{"compound": "CSi7", "space_group": "Pm", "method": "DFT-r2SCAN", "unit-cell volume [Å³]": 138.6, "number of formula units Z": 1, "volume per atom [Å³]": 17.33}
{"compound": "SrCrF6", "space_group": "R-3m", "method": "MACE-MPA-0 (machine-learned potential)", "cell volume V (hexagonal axes, Z = 3) [Å³]": 327.7}
{"compound": "CoPt5Cu4", "space_group": "P4/mmm", "method": "PET-OMat-S (machine-learned potential)", "unit cell volume (10 atoms) [Å³]": 137.6, "volume per atom [Å³]": 13.76}
{"compound": "NbPt", "space_group": "Amm2", "method": "DFT (LDA)", "conventional cell volume [Å³]": 190.3, "number of atoms in the cell": 12}
{"compound": "BeAs2O6", "space_group": "C2", "method": "r2SCAN+rVV10", "unit cell volume [Å³]": 212.4, "number of atoms in the cell": 18, "volume per atom [Å³]": 11.80}
{"compound": "YCu2ScTeSe3", "space_group": "P3m1", "method": "DFT-HSE06", "volume of the unit cell [Å³]": 190.0, "number of atoms in the cell": 8}
{"compound": "Cu2TiO4", "space_group": "P2/m", "method": "DFT-r2SCAN", "volume of the conventional unit cell (14 atoms) [Å³]": 149.4, "volume per atom [Å³]": 10.67}
{"compound": "AcCl3", "space_group": "P63/m", "method": "DFT-r2SCAN", "volume of the unit cell (8 atoms) [Å³]": 235.0, "volume per atom [Å³]": 29.38}
{"compound": "In4Ga2NPSb4", "space_group": "Pmm2", "method": "DFT-r2SCAN", "volume of the conventional unit cell (12 atoms) [Å³]": 329.1, "volume per atom [Å³]": 27.42}
{"compound": "Ti8CdCu3", "space_group": "C2/m", "method": "DFT-PBEsol", "unit cell volume [Å³]": 373.7, "number of atoms in the cell": 24}
{"compound": "RbGa3O5", "space_group": "Pbcm", "method": "DFT-r2SCAN", "cell volume [Å³]": 436.7, "number of atoms in the cell": 36}
{"compound": "Rb2ZnS2", "space_group": "Ibam", "method": "r2SCAN+rVV10", "unit cell volume (20 atoms) [Å³]": 563.6}
{"compound": "CdScS2Cl", "space_group": "P2/m", "method": "PET-MAD-S 1.6 (machine-learned potential)", "volume of the conventional unit cell [Å³]": 114.9, "number of formula units Z": 1, "volume per atom [Å³]": 22.97}
{"compound": "CdGeSeBr2", "space_group": "Cmc2_1", "method": "r2SCAN+rVV10", "volume of the unit cell [Å³]": 549.0, "number of atoms in the cell": 20, "volume per atom [Å³]": 27.45}
{"compound": "BaGa2Te4", "space_group": "P4/nbm", "method": "r2SCAN+rVV10", "unit cell volume (14 atoms) [Å³]": 485.7}
{"compound": "antimony arsenide", "space_group": "P6_3mc", "method": "r2SCAN+rVV10", "unit cell volume [Å³]": 142.8, "number of atoms in the cell": 4}
{"compound": "SrInAlGe2", "space_group": "P3m1", "method": "MACE-MPA-0 (machine-learned potential)", "cell volume (Z = 1) [Å³]": 127.4}
{"compound": "Hf4PbC2Se", "space_group": "P-6m2", "method": "DFT-HSE06", "cell volume (8 atoms) [Å³]": 134.8}
{"compound": "SrMg2La", "space_group": "Fm-3m", "method": "SOGGA", "unit cell volume [Å³]": 515.9, "number of formula units Z": 4, "volume per atom [Å³]": 32.25}
{"compound": "Sr3In2O5Te", "space_group": "P4/mmm", "method": "DFT-HSE06", "unit cell volume [Å³]": 199.6, "number of atoms in the cell": 11, "volume per atom [Å³]": 18.15}
{"compound": "Sn", "space_group": "Pm-3m", "method": "PW91", "volume of the conventional unit cell (1 atom) [Å³]": 29.89}
{"compound": "Na3Cu2AuC6", "space_group": "C2/m", "method": "optB88-vdW", "cell volume (24 atoms) [Å³]": 415.9, "volume per atom [Å³]": 17.33}
{"compound": "calcium manganese oxide", "space_group": "R-3c", "method": "DFT-r2SCAN", "unit-cell volume (hexagonal axes, Z = 6) [Å³]": 307.5}
{"compound": "Na2Zn2CTe", "space_group": "Pmm2", "method": "PET-OMat-S (machine-learned potential)", "unit cell volume [Å³]": 130.6, "number of formula units Z": 1}
{"compound": "C6H8FNO2", "space_group": "P41", "method": "r2SCAN+rVV10", "cell volume (Z = 4) [Å³]": 577.4}
{"compound": "BiInSe", "space_group": "Pnma", "method": "r2SCAN+rVV10", "volume of the unit cell [Å³]": 367.8, "number of atoms in the cell": 12, "volume per atom [Å³]": 30.65}
{"compound": "PrBC", "space_group": "I4mm", "method": "DFT-PBEsol", "unit cell volume (Z = 2) [Å³]": 90.34}
{"compound": "Mg6BiAs3", "space_group": "Cm", "method": "DFT (LDA)", "cell volume V [Å³]": 440.0, "number of atoms in the cell": 20, "volume per atom [Å³]": 22.00}
{"compound": "Na2Se5", "space_group": "C2/m", "method": "B1WC", "conventional cell volume (Z = 2) [Å³]": 339.3}
{"compound": "Mg7Si4O14(OH)2", "space_group": "C2", "method": "DFT-r2SCAN", "unit cell volume (Z = 2) [Å³]": 539.4}
{"compound": "TaW2", "space_group": "P6_3/mmc", "method": "DFT (LDA)", "volume of the conventional unit cell (12 atoms) [Å³]": 201.0}
{"compound": "Sr2Ga", "space_group": "Pnma", "method": "r2SCAN+rVV10", "unit cell volume [Å³]": 472.0, "number of formula units Z": 4, "volume per atom [Å³]": 39.33}